Computed values

K3AlZrBr10 (R3m), species: AlBr3 ZrBr4 by r2SCAN meta-GGA → energy to give off solid AlBr3 0.58 eV per formula unit of AlBr₃, first-step weight loss due to AlBr3 release 25.8 %, energy to give off solid ZrBr4 0.58 eV per formula unit of ZrBr₄, first-step weight loss due to ZrBr4 release 39.7 %